Calculated properties

Calculations on B2HfTaW in Amm2, #38 with r2SCAN, harmonic, at constant volume yield a harmonic heat capacity at 298 K by r2SCAN of 99.0 J/(mol K).
Calculations on Co2NZr6 in C2/m, #12 with r2SCAN, harmonic, at constant volume yield a harmonic heat capacity at 298 K by r2SCAN of 206.1 J/(mol K).
Calculations on Ni2Ge (dinickel germanide) in P2_1/m, #11 with r2SCAN, harmonic, at constant volume yield a harmonic heat capacity at 298 K by r2SCAN of 69.3 J/(mol K).
Calculations on Pd2Zr in I4/mmm, #139 with r2SCAN, harmonic, at constant volume yield a harmonic heat capacity at 298 K by r2SCAN of 72.3 J/(mol K).
With r2SCAN, harmonic, at constant volume, we obtain for Ni5Th in P6/mmm, #191 a harmonic heat capacity at 298 K by r2SCAN of 139.8 J/(mol K).
Calculations on N2YZr in P4/nmm, #129 with r2SCAN, harmonic, at constant volume yield a harmonic heat capacity at 298 K by r2SCAN of 81.2 J/(mol K).
Calculations on NaCl-type lithium iodide (LiI) with r2SCAN, harmonic, at constant volume yield a harmonic heat capacity at 298 K by r2SCAN of 48.2 J/(mol K). Experimentally, it has a heat capacity of 51 J/(mol K) (298 K).
With r2SCAN, harmonic, at constant volume, we obtain for MoZn in Fd-3m, #227 a harmonic heat capacity at 298 K by r2SCAN of 46.8 J/(mol K).
Calculations on BaO6SiTe in P312, #149 with r2SCAN+rVV10, harmonic, at constant volume yield a harmonic heat capacity at 298 K by r2SCAN of 154.8 J/(mol K).
With r2SCAN, harmonic, at constant volume, we obtain for O8PbPt6 in Pm-3, #200 a harmonic heat capacity at 298 K by r2SCAN of 294 J/(mol K).
Calculations on Ba2O12Sr2TlV3 in I4_1/acd, #142 with r2SCAN, harmonic, at constant volume yield a harmonic heat capacity at 298 K by r2SCAN of 392 J/(mol K).
With r2SCAN, harmonic, at constant volume, we obtain for Cu4Ga2Zn3 in R-3m, #166 a harmonic heat capacity at 298 K by r2SCAN of 214.2 J/(mol K).